DFT results

compound & symmetry & functional & mean in-plane effective mass of electrons m_e* [m_0] \\
\hline
InGaS3 & R3m & r²SCAN+rVV10 & 0.19 \\